DFT results

hybrid DFT (HSE06) gives orthorhombic Ga3InSb2As2 (Amm2) a conventional cell volume (16 atoms) of 436.8 Å³.

r2SCAN+rVV10 predicts that monoclinic MgGa(HAsO4)(AsO4)·2H2O (P21) has a conventional cell volume of 395.2 Å³, a number of formula units Z of 2 and a volume per atom of 10.40 Å³.

DFT (r2SCAN) predicts that trigonal RuSi3B4C3 (P3m1) has a conventional cell volume (Z = 1) of 106.3 Å³.

MACE-MPA-0 (machine-learned potential) predicts that trigonal InAg (P3m1) has a conventional cell volume of 87.26 Å³, a number of atoms in the cell of 4 and a volume per atom of 21.82 Å³.